compound & space group & method & result \\
\hline
C$_{16}$H$_{15}$N$_3$O$_4$ & P$\bar{1}$ & r2SCAN+rVV10 & number of electrons in occupied 2p states per C atom 2.7; centre of gravity of the occupied C 2p states with respect to the top of the valence band -4.78 eV; number of electrons in occupied 1s states per H atom 0.7; centre of gravity of the occupied H 1s states with respect to the top of the valence band -5.76 eV; number of electrons in occupied 2p states per O atom 4.5; centre of gravity of the occupied O 2p states with respect to the top of the valence band -3.30 eV \\
ZrRu4Al3 & P4/mmm & r2SCAN meta-GGA & number of electrons in occupied 4d states per Zr atom 2.9; band center ε_4d − E$_F$ of occupied Zr states -2.67 eV; number of electrons in occupied 4d states per Ru atom 7.5; band center ε_4d − E$_F$ of occupied Ru states -2.05 eV; number of electrons in occupied 3p states per Al atom 2.0; band center ε_3p − E$_F$ of occupied Al states -3.29 eV \\
Cl$_5$P$_4$S$_6$Ta & P$\bar{1}$ & r2SCAN+rVV10 & number of electrons in occupied 5d states per Ta atom 3.3; number of electrons in occupied 3p states per P atom 3.0; number of electrons in occupied 3p states per S atom 4.3; centre of gravity of the occupied S 3p states with respect to the top of the valence band -2.68 eV; number of electrons in occupied 3p states per Cl atom 5.3; centre of gravity of the occupied Cl 3p states with respect to the top of the valence band -2.58 eV \\
Cu$_4$Mg$_3$P$_4$ & Immm & r2SCAN meta-GGA & number of electrons in occupied 3d states per Cu atom 9.7; band center ε_3d − E$_F$ of occupied Cu states -3.81 eV; number of electrons in occupied 3p states per P atom 4.5; band center ε_3p − E$_F$ of occupied P states -4.29 eV \\
Sr6AgZn & I4/mmm & r2SCAN meta-GGA & number of electrons in occupied 4d states per Ag atom 9.9; band center ε_4d − E$_F$ of occupied Ag states -4.76 eV; number of electrons in occupied 3d states per Zn atom 10; band center ε_3d − E$_F$ of occupied Zn states -7.20 eV \\
Cu$_4$Ga$_8$La & I4/mmm & r2SCAN meta-GGA & number of electrons in occupied 5d states per La atom 2.5; band center ε_5d − E$_F$ of occupied La states -3.08 eV; number of electrons in occupied 4f states per La atom 0.2; band center ε_4f − E$_F$ of occupied La states -1.68 eV; number of electrons in occupied 3d states per Cu atom 9.7; band center ε_3d − E$_F$ of occupied Cu states -3.79 eV \\
AsCsTl & C2/m & r2SCAN+rVV10 & number of electrons in occupied 5p states per Cs atom 5.9; centre of gravity of the occupied Cs 5p states with respect to the top of the valence band -9.96 eV; number of electrons in occupied 6s states per Tl atom 1.7; centre of gravity of the occupied Tl 6s states with respect to the top of the valence band -5.82 eV; number of electrons in occupied 6p states per Tl atom 1.5; number of electrons in occupied 4s states per As atom 1.7 \\
Br$_{12}$Cs$_3$Pu$_4$ & Im$\bar{3}$ & r2SCAN+U & number of electrons in occupied 5p states per Cs atom 6.0; band center ε_5p − E$_F$ of occupied Cs states -10.23 eV; number of electrons in occupied 6d states per Pu atom 1.4; number of electrons in occupied 5f states per Pu atom 5.8; band center ε_5f − E$_F$ of occupied Pu states -0.90 eV; number of electrons in occupied 4p states per Br atom 5.4 \\
AlGaRu$_2$ & Fm$\bar{3}$m & r2SCAN meta-GGA & number of electrons in occupied 4d states per Ru atom 7.5; band center ε_4d − E$_F$ of occupied Ru states -2.10 eV; number of electrons in occupied 4s states per Ga atom 0.9; band center ε_4s − E$_F$ of occupied Ga states -7.55 eV; number of electrons in occupied 4p states per Ga atom 2.1; band center ε_4p − E$_F$ of occupied Ga states -3.91 eV \\
K$_2$O$_{12}$P$_4$Sr & I$\bar{4}$ & r2SCAN meta-GGA & number of electrons in occupied 3p states per K atom 6.0; centre of gravity of the occupied K 3p states with respect to the top of the valence band -10.51 eV; number of electrons in occupied 3p states per P atom 1.1; centre of gravity of the occupied P 3p states with respect to the top of the valence band -5.01 eV; number of electrons in occupied 2p states per O atom 5.0; centre of gravity of the occupied O 2p states with respect to the top of the valence band -2.20 eV \\
Ca$_2$Pt$_3$Y$_2$ & R$\bar{3}$m & r2SCAN meta-GGA & number of electrons in occupied 4d states per Y atom 2.1; band center ε_4d − E$_F$ of occupied Y states -2.74 eV; number of electrons in occupied 5d states per Pt atom 9.2; band center ε_5d − E$_F$ of occupied Pt states -3.31 eV \\
CoMo$_2$Ni & Pmm2 & r2SCAN meta-GGA & number of electrons in occupied 4d states per Mo atom 5.3; band center ε_4d − E$_F$ of occupied Mo states -2.77 eV; number of electrons in occupied 3d states per Co atom 7.7; band center ε_3d − E$_F$ of occupied Co states -2.35 eV; number of electrons in occupied 3d states per Ni atom 8.7; band center ε_3d − E$_F$ of occupied Ni states -2.34 eV \\
RhSiZr$_2$ & Amm2 & r2SCAN meta-GGA & number of electrons in occupied 4d states per Zr atom 3.0; band center ε_4d − E$_F$ of occupied Zr states -2.37 eV; number of electrons in occupied 4d states per Rh atom 8.3; band center ε_4d − E$_F$ of occupied Rh states -3.23 eV; number of electrons in occupied 3p states per Si atom 3.1; band center ε_3p − E$_F$ of occupied Si states -3.19 eV \\
CrInNi$_6$ & P4/mmm & r2SCAN meta-GGA & number of electrons in occupied 3d states per Cr atom 5.1; band center ε_3d − E$_F$ of occupied Cr states -2.53 eV; number of electrons in occupied 3d states per Ni atom 8.9; band center ε_3d − E$_F$ of occupied Ni states -1.93 eV; number of electrons in occupied 5s states per In atom 1.3; band center ε_5s − E$_F$ of occupied In states -6.82 eV \\
AsTiV & Pnma & r2SCAN meta-GGA & number of electrons in occupied 3d states per Ti atom 3.1; band center ε_3d − E$_F$ of occupied Ti states -2.15 eV; number of electrons in occupied 3d states per V atom 4.1; band center ε_3d − E$_F$ of occupied V states -1.95 eV; number of electrons in occupied 4s states per As atom 1.5; band center ε_4s − E$_F$ of occupied As states -12.56 eV \\
IrSnY$_3$ & Cmcm & r2SCAN meta-GGA & number of electrons in occupied 4d states per Y atom 2.0; band center ε_4d − E$_F$ of occupied Y states -2.11 eV; number of electrons in occupied 5d states per Ir atom 8.1; band center ε_5d − E$_F$ of occupied Ir states -2.79 eV; number of electrons in occupied 5s states per Sn atom 1.4; band center ε_5s − E$_F$ of occupied Sn states -7.52 eV \\